DFT results

1. monoclinic Pb2CdO2Br2 (C2/m), for T = 300 K: r2SCAN+rVV10 50% thermal conductivity accumulation frequency at 100 nm grain size 43 1/cm, 90% thermal conductivity accumulation frequency at 100 nm grain size 160 1/cm
2. cubic TmNiBi (F-43m), for T = 300 K: DFT-r2SCAN 50% thermal conductivity accumulation frequency at 100 nm grain size 76 1/cm, 90% thermal conductivity accumulation frequency at 100 nm grain size 121 1/cm
3. Ba3MgGeN4 (Pnna), at 600 K: DFT-r2SCAN 50% thermal conductivity accumulation frequency at 100 nm grain size 57 1/cm, 90% thermal conductivity accumulation frequency at 100 nm grain size 365 1/cm
4. triclinic Mg2FeTeO6 (P1), for T = 600 K: r2SCAN+U 50% thermal conductivity accumulation frequency at 100 nm grain size 91 1/cm, 90% thermal conductivity accumulation frequency at 100 nm grain size 207 1/cm
5. tetragonal SrPdF4 (I4/mcm), for T = 600 K: DFT-r2SCAN 50% thermal conductivity accumulation frequency at 100 nm grain size 56 1/cm, 90% thermal conductivity accumulation frequency at 100 nm grain size 142 1/cm
6. monoclinic SrTaO2N (Cc), for T = 300 K: DFT-r2SCAN 50% thermal conductivity accumulation frequency at 100 nm grain size 129 1/cm, 90% thermal conductivity accumulation frequency at 100 nm grain size 398 1/cm
7. orthorhombic SrYAgTe2S (Cmcm), for T = 300 K: r2SCAN+rVV10 50% thermal conductivity accumulation frequency at 100 nm grain size 44 1/cm, 90% thermal conductivity accumulation frequency at 100 nm grain size 120 1/cm
8. monoclinic PaOBr3 (C2/m), for T = 300 K: r2SCAN+rVV10 50% thermal conductivity accumulation frequency at 100 nm grain size 102 1/cm, 90% thermal conductivity accumulation frequency at 100 nm grain size 495 1/cm
9. calcioaravaipaite (Ca2PbAlF9), for T = 300 K: r2SCAN+rVV10 50% thermal conductivity accumulation frequency at 100 nm grain size 70 1/cm, 90% thermal conductivity accumulation frequency at 100 nm grain size 322 1/cm
10. SiS2-type BeI2, for T = 600 K: r2SCAN+rVV10 50% thermal conductivity accumulation frequency at 100 nm grain size 59 1/cm, 90% thermal conductivity accumulation frequency at 100 nm grain size 400 1/cm
11. HgCdTeSe (R3m), at 300 K: r2SCAN+rVV10 50% thermal conductivity accumulation frequency at 100 nm grain size 41 1/cm, 90% thermal conductivity accumulation frequency at 100 nm grain size 88 1/cm
12. orthorhombic Ba2MnZrSe5 (Cmc21), for T = 300 K: r2SCAN+rVV10 50% thermal conductivity accumulation frequency at 100 nm grain size 40 1/cm, 90% thermal conductivity accumulation frequency at 100 nm grain size 100 1/cm